rSCAN predicts that Ga1 In1 Pt10 (space group C2/m) (remark: doubtful: it includes the strain energy of another functional's geometry) has a mixing energy relative to Pt5In and Pt5Ga in the Cmmm structure of 7.631 meV/atom.